DFT results

wurtzite InN (P63mc)
functional: DFT-LDA
unit cell volume (Z = 2): 59.93 Å³

CuHg2GaTe4 (Pmn21, #31)
functional: r2SCAN+rVV10
unit cell volume: 489.1 Å³
number of formula units Z: 2
volume per atom: 30.57 Å³

thiospinel CuIr2S4 (Fd-3m, #227)
functional: r²SCAN
unit cell volume (56 atoms): 957.0 Å³

Ti2CdSi (Pmmm, #47)
functional: PET-OMAD-S (machine-learned potential)
unit cell volume: 63.93 Å³
number of atoms in the cell: 4

Cs2PtTe2 (Immm, #71)
functional: MACE-MPA-0 (machine-learned potential)
unit cell volume: 394.4 Å³
number of atoms in the cell: 10

NbAg (P4/mmm, #123)
functional: PET-OMAD-S (machine-learned potential)
unit cell volume (Z = 1): 33.60 Å³

LaAlTe2 (Pm, #6)
functional: vdW-DF-C09
unit cell volume (Z = 1): 115.0 Å³
volume per atom: 28.76 Å³

TiV2MoO10 (Pc, #7)
functional: r2SCAN+rVV10
unit cell volume (28 atoms): 420.8 Å³
volume per atom: 15.03 Å³

A15 Mo3Sn (Pm-3n, #223)
functional: GGA-PBEsol
unit cell volume: 130.0 Å³
number of formula units Z: 2
volume per atom: 16.24 Å³

K2TbYTe4 (P2/m, #10)
functional: r2SCAN+rVV10
unit cell volume (Z = 1): 279.9 Å³

Zr5Mo2 (I4/mmm)
functional: HSE
unit cell volume: 288.8 Å³
number of formula units Z: 2
volume per atom: 20.63 Å³

Au3Ga3SSe5 (Cm)
functional: r2SCAN+D3(BJ)
unit cell volume (Z = 2): 586.6 Å³
volume per atom: 24.44 Å³

Sr2CuNiCoFeN4 (P-1, #2)
functional: r²SCAN
unit cell volume: 297.2 Å³
number of formula units Z: 2
volume per atom: 14.86 Å³

CaGaGeH (P3m1, #156)
functional: GGA-PBEsol
unit cell volume (4 atoms): 67.91 Å³

Cu2ZnSnS4 (P-42m)
functional: rev-vdW-DF2
unit cell volume: 160.7 Å³
number of atoms in the cell: 8
volume per atom: 20.09 Å³

Ti4PAsBiSb (P2/m, #10)
functional: GGA-PBEsol
unit cell volume (8 atoms): 149.2 Å³

Cu2CdGeTeSe3 (Cm, #8)
functional: r2SCAN+rVV10
unit cell volume (16 atoms): 384.6 Å³
volume per atom: 24.04 Å³

W2SeTe3 (P3m1)
functional: DFT-LDA
unit cell volume: 137.1 Å³
number of atoms in the cell: 6

CuI (P3m1, #156)
functional: r2SCAN+D4
unit cell volume: 318.2 Å³
number of atoms in the cell: 12

Na3Li3Ge2 (P63/mcm)
functional: r²SCAN
unit cell volume: 325.3 Å³
number of formula units Z: 2
volume per atom: 20.33 Å³

Ag2GeS2Se (Cmc21, #36)
functional: r²SCAN
unit cell volume: 565.0 Å³
number of formula units Z: 4

BaN3Cl (P21/m, #11)
functional: GGA-PBEsol
unit cell volume (10 atoms): 187.3 Å³
volume per atom: 18.73 Å³

Ga3AlSb4 (P-43m, #215)
functional: r2SCAN+rVV10
unit cell volume: 229.1 Å³
number of formula units Z: 1
volume per atom: 28.64 Å³

CaLaBi (I4/mmm, #139)
functional: r²SCAN
unit cell volume (Z = 4): 404.6 Å³
volume per atom: 33.72 Å³

Ca2TiPtO6 (I4/m, #87)
functional: DFT-LDA
unit cell volume: 219.4 Å³
number of formula units Z: 2

GaAlGeSiAs2 (P3m1)
functional: r²SCAN
unit cell volume: 134.2 Å³
number of formula units Z: 1

rock-salt InP
functional: DFT-LDA
unit cell volume (Z = 4): 161.9 Å³
volume per atom: 20.23 Å³

Sc2InO (Cmcm, #63)
functional: r²SCAN
unit cell volume (Z = 4): 279.8 Å³

La2PtCuGe4 (Amm2, #38)
functional: PET-MAD-S 1.6 (machine-learned potential)
unit cell volume (Z = 2): 329.6 Å³
volume per atom: 20.60 Å³

Ti2NbN3 (Cmcm)
functional: GGA-PBEsol
unit cell volume (24 atoms): 233.6 Å³

CsRb2Cl3 (P-3m1, #164)
functional: r2SCAN+rVV10
unit cell volume (6 atoms): 222.5 Å³
volume per atom: 37.09 Å³

MgSc2SiN4 (I-42m, #121)
functional: r2SCAN+D3(BJ)
unit cell volume (Z = 2): 199.0 Å³
volume per atom: 12.44 Å³